Calculated properties

Crystal; Space group; Case; Method; Volume per atom [A^3/atom]
Sc2RhPt; Fm-3m, No. 225; -; PBE; 17.4
CoNb3S6; P6322, No. 182; -1.5% biaxial strain in the (0001) plane; PBEsol; 15.6
LuCuGeSe4; Imma, No. 74; -; r²SCAN+rVV10; 23.1
Ba2NiTiO5; P4/mmm, No. 123; -; r²SCAN+rVV10; 13.7